Simulation summary

With PET-OMAD-S (machine-learned potential), we obtain for P1 S3 Tl1 (Immm) a unit cell volume (Z = 4) of 475.0 Å³. Calculations on Al4 C2 Fe3 Mn1 Y2 (Fmmm) with MACE-MPA-0 (machine-learned potential) yield a unit cell volume of 666.4 Å³ and a number of atoms in the cell of 48. With revTPSS, we obtain for YAG (Y3Al5O12) (Ia-3d) a unit cell volume of 1747 Å³ and a number of formula units Z of 8. Calculations on Cl13 Rb2 (P-1) with r2SCAN+rVV10 yield a unit cell volume (Z = 1) of 453.6 Å³. Calculations on Hg3 Mg1 Se4 (P-43m) with r2SCAN+rVV10 yield a unit cell volume of 225.8 Å³ and a number of formula units Z of 1. Calculations on Cs1 N12 Ta6 Zr3 (P-31m) with r2SCAN yield a unit cell volume of 323.4 Å³ and a number of formula units Z of 1. With PBEsol, we obtain for Ni2 Pb1 Pt1 (I-4m2) a unit cell volume (8 atoms) of 115.9 Å³. Calculations on Li4 O5 U1 (I4/m) with HSE06 yield a unit cell volume (Z = 2) of 198.3 Å³.